Simulation summary

Task: estimate the r²SCAN+rVV10 result for tetragonal WRuCu [No. 107] (+2% (110) biaxial strain).
Answer: DOS near EF (about ±0.2 eV) 0.908 states/eV per atom and ⟨vF⟩ 2.165 10⁵ m/s

Task: estimate the r²SCAN+rVV10 result for CMo2 [P-3m1] (+1.5% biaxial strain in the (10-10) plane, other dimensions held).
Answer: DOS near EF (about ±0.2 eV) 0.489 states/eV per atom, ⟨vF⟩ 6.277 10⁵ m/s, strain energy per atom 11.77 meV atom⁻¹ and mean in-plane normal stress in the tension-positive convention 9.742 GPa

Task: estimate the vdW-DF3-opt2 result for orthorhombic ordered In0.5Ga0.5P0.5Sb0.5 [No. 47] (at the lattice parameters of InGaAsSb).
Answer: DOS near EF (about ±0.2 eV) 0.504 states/eV per atom and ⟨vF⟩ 6.873 10⁵ m/s

Q: What does GGA-PBEsol give for L12 CrNi3 [Pm-3m] (+2% uniaxial strain along [001])?
A: The DOS near EF (about ±0.2 eV) is 1.125 states/eV per atom, the ⟨vF⟩ is 2.075 10⁵ m/s, the spin polarisation near the Fermi level is 79.31 %, the maximum local spin moment is 2.027 Bohr magnetons, the strain energy per atom is 2.839 meV atom⁻¹ and the uniaxial stress σ (positive in tension) is 4.193 GPa.

Q: What does HSE06 hybrid DFT give for niobium?
A: The DOS near EF (about ±0.2 eV) is 1.257 states/eV per atom, the ⟨vF⟩ is 6.683 10⁵ m/s, the Hill Young's modulus EH is 64.04 GPa, the elastic stiffness c11 is 258.2 GPa, the elastic stiffness c12 is 147.6 GPa and the elastic stiffness c44 is 10.74 GPa.
Measurements on it find a Young's modulus of 103 GPa (wire), a C11 of 245 GPa (bcc), a C12 of 134 GPa and a C44 of 28.7 GPa (single crystal, 300 K).

Task: estimate the GGA-PBEsol result for tetragonal Nb5Mo3 [No. 123] (remark: doubtful: the k-mesh, or the interpolation on it, may be too coarse).
Answer: DOS near EF (about ±0.2 eV) 0.782 states/eV per atom

Task: estimate the r²SCAN+rVV10 result for a (110) slab of tetragonal WRhPt [No. 107] (9.7 Å thick layer).
Answer: DOS near EF (about ±0.2 eV) 0.992 states/eV per atom

Q: What does GGA-PBEsol give for IrAl2 [Fm-3m]?
A: The DOS near EF (about ±0.2 eV) is 0.416 states/eV per atom, the ⟨vF⟩ is 8.516 10⁵ m/s, the Drude plasma energy ħω_p averaged over directions is 7.254 eV and the bulk resistivity × MFP, directional mean is 8.907 10⁻¹⁶ Ω m².